LAK run on ordered Sn0.375Si0.625 (space group P-43m, no. 215) (remark: doubtful: it includes the strain energy of another functional's geometry) finished: formation energy per atom = 0.20 eV/atom
r2SCAN meta-GGA run on Li4BN2(N3) (space group P4/mmm) finished: formation energy per atom = -0.61 eV/atom
DFT (PBEsol) run on Cu3OI (space group Pm-3m, no. 221) finished: formation energy per atom = -0.06 eV/atom
r2SCAN+U run on KFe3O4 (space group I-42d, no. 122) finished: formation energy per atom = -1.48 eV/atom
r2SCAN meta-GGA run on LuTa7Ru2 (space group P4/mmm), no spin finished: formation energy per atom = -0.25 eV/atom
PW91 run on Ni3Sn2O2 (space group R-3m) (remark: doubtful: it includes the strain energy of another functional's geometry) finished: formation energy per atom = -0.51 eV/atom
r2SCAN meta-GGA run on Nb2O5 (space group P2/m, no. 10) finished: formation energy per atom = -2.86 eV/atom; vs observed: Nb2O5 (phase not stated): formation enthalpy -1940 kJ/mol (298 K)
r2SCAN meta-GGA run on V2H (space group P-4m2, no. 115) finished: formation energy per atom = -0.15 eV/atom